Simulation summary

crystal	symmetry	theory	result
Ru2AgCu3	Amm2	PET-OMat-S (machine-learned potential)	volume of the conventional unit cell 165.0 Å³; number of atoms in the cell 12
Zr4SnSi7	P-1, #2	r²SCAN	cell volume V 422.4 Å³; number of formula units Z 2
ZrNbSe2Te2	P2/m, #10	GGA-PBEsol	cell volume 148.5 Å³; number of formula units Z 1
BaCrTeO6	Cc, #9	r2SCAN+U	unit-cell volume 531.7 Å³; number of formula units Z 4
RbBF4	R3m, #160	r²SCAN	unit cell volume (hexagonal axes, Z = 3) 282.6 Å³
Ga2Al3P2As3	Cm, #8	GGA-PBE	unit cell volume (20 atoms) 449.3 Å³
Al4SbAs3	Amm2, #38	GFN1-xTB (tight binding)	conventional cell volume 361.6 Å³; number of atoms in the cell 16
K3VO4	I-42m, #121	r²SCAN	cell volume V (16 atoms) 321.6 Å³
BAlAsSb	R3m, #160	PET-OMat-S (machine-learned potential)	unit cell volume (hexagonal axes, 12 atoms) 253.9 Å³
Sr8Ti5Re3O24	Pm-3m, #221	r2SCAN+U	unit cell volume 487.6 Å³; number of formula units Z 1
Zn2Si	Fm-3m, #225	r²SCAN	volume of the unit cell (12 atoms) 198.6 Å³; volume per atom 16.55 Å³
SiSSe	Ima2, #46	r2SCAN+rVV10	unit-cell volume 316.0 Å³; number of formula units Z 4
LuMn2S4	Fd-3m, #227	r²SCAN	unit cell volume 1203 Å³; number of atoms in the cell 56
MgAgAlTe3	Cm, #8	r²SCAN	cell volume (12 atoms) 381.9 Å³
BaTaSbO6	F-43m	LAK	volume of the conventional unit cell (Z = 4) 509.8 Å³
Ca2PO3N	Pnma, #62	r²SCAN	unit-cell volume (Z = 4) 345.2 Å³; volume per atom 12.33 Å³